DFT results

BInN2 (#35) by rev-vdW-DF2 -> cell volume V (Z = 2) 112.8 Å³
Ba24Mo7O48V (#1) by r2SCAN meta-GGA -> conventional cell volume 1290 Å³, number of atoms in the cell 80
F3Y (#221) by DFT (PBEsol) -> unit-cell volume (Z = 1) 81.23 Å³, volume per atom 20.31 Å³
Al4CuNiRu2 (#99) by r2SCAN meta-GGA -> unit cell volume (Z = 1) 102.8 Å³
antifluorite Na2S by PET-OMat-S+D3(BJ) (machine-learned potential) -> unit cell volume (Z = 4) 267.1 Å³, volume per atom 22.25 Å³
Al6PAs3Sb2 (P3m1) by MACE-MPA-0 (machine-learned potential) -> unit cell volume (12 atoms) 235.3 Å³, volume per atom 19.61 Å³
Ac2LaNa3Te6 (#12) by TM -> cell volume (Z = 2) 836.4 Å³
BaN2Si (#122) by HSE12 -> unit cell volume 227.4 Å³, number of formula units Z 4, volume per atom 14.21 Å³
CrO3Sc (#5) by r2SCAN meta-GGA -> conventional cell volume (80 atoms) 853.6 Å³, volume per atom 10.67 Å³
NbTaTi (#156) by MS1 -> unit cell volume (3 atoms) 52.50 Å³
CaPr2BeO5 (Pna21) by r2SCAN meta-GGA -> unit cell volume (Z = 4) 449.3 Å³
AlIn2Se3 (#1) by rev-vdW-DF2 -> unit-cell volume (Z = 2) 338.2 Å³
Bi2IKO3 (#160) by r²SCAN+rVV10 -> volume of the unit cell (hexagonal axes) 566.8 Å³, number of atoms in the cell 21
Lu2Mo3Si4 (#14) by DFT (PBE) -> cell volume V (18 atoms) 294.3 Å³
PbTe (P63/mmc) by vdW-DF3-opt2 -> conventional cell volume (Z = 2) 138.7 Å³
PoRa (#225) by r2SCAN meta-GGA -> conventional cell volume (8 atoms) 406.1 Å³, volume per atom 50.76 Å³